NaMnF4 in P21/c by r²SCAN+U -> CBM effective mass 9.90 mₑ
MgBi4O8 in P-1, No. 2 by WC -> CBM effective mass 0.65 mₑ
HfZr4Se10 in P-3m1, No. 164 by TASK -> CBM effective mass 0.59 mₑ
C11H12O5S in P-1, No. 2 by r²SCAN+rVV10 -> CBM effective mass 2.80 mₑ
MoO3 in P63 by LDA -> CBM effective mass 1.16 mₑ
NaCa2ReN4 in Pmn21 by r2SCAN -> CBM effective mass 2.40 mₑ
CsBaI3 in Cmcm, No. 63 by r2SCAN -> CBM effective mass 0.71 mₑ
HfTi3O8 in P-1, No. 2 by r2SCAN -> CBM effective mass 8.40 mₑ
Rb3Ce3ZrSe8 in R-3m, No. 166 by r²SCAN+rVV10 -> CBM effective mass 1.00 mₑ
AgC3O2N4H3 in P-1 by r²SCAN+rVV10 -> CBM effective mass 3.20 mₑ
NpS2Br2 in C2/m, No. 12 by r²SCAN+rVV10 -> CBM effective mass 18.00 mₑ
TlVO3 in Pbcm by r2SCAN -> CBM effective mass 6.20 mₑ
Co6O5F7 in P1, No. 1 by r²SCAN+U -> CBM effective mass 3.20 mₑ
IrTeBr in P3m1 by vdW-DF2 (remark: doubtful) -> CBM effective mass 1.02 mₑ
La2MnVO6 in P21/c, No. 14 by r²SCAN+U -> CBM effective mass 2.00 mₑ
Ni2(OH)3Cl in R-3m, No. 166 by r²SCAN+U -> CBM effective mass 4.80 mₑ
Ca3Li2Zn2P4 in P-3m1, No. 164 by HISS (remark: doubtful) -> CBM effective mass 0.22 mₑ
BaMgAsH in P4/nmm, No. 129 by TASK -> CBM effective mass 0.57 mₑ
Ba2NF in Fd-3m, No. 227 by r2SCAN -> CBM effective mass 0.62 mₑ
CsTlHgBr4 in P21/m, No. 11 by r²SCAN+rVV10 -> CBM effective mass 1.00 mₑ
Sr2CoCmO6 in P-1 by r²SCAN+U -> CBM effective mass 0.55 mₑ
NaBiSeS in R3m, No. 160 by r²SCAN+rVV10 -> CBM effective mass 0.24 mₑ
C2H3P in Cmc21, on the lattice of C2H3As by LDA -> CBM effective mass 1.04 mₑ
YAlCO in R-3m, No. 166, -2.4% uniaxial strain parallel to [11-20] by PBEsol -> CBM effective mass 0.36 mₑ
Ca2SeS in P4/nmm, No. 129 by r2SCAN -> CBM effective mass 0.42 mₑ
Mg2HgSeTe2 in Cm by PBEsol -> CBM effective mass 0.12 mₑ
Na2Mn(SeO4)2·2H2O in P21/c by r²SCAN+U -> CBM effective mass 0.55 mₑ
Rb3VO(CO3)(O2)2 in Cm, No. 8 by r2SCAN -> CBM effective mass 13.00 mₑ
C3H3Cu3I3N3 in Pnma, No. 62 by r²SCAN+rVV10 -> CBM effective mass 5.60 mₑ
LiLa2AuO2S2 in P-4m2, No. 115 by TM -> CBM effective mass 0.36 mₑ
CdBi2S4 in R-3m, No. 166 by r²SCAN+D3(BJ) -> CBM effective mass 0.24 mₑ
V4O5F7 in P21, No. 4 by r²SCAN+U -> CBM effective mass 21.00 mₑ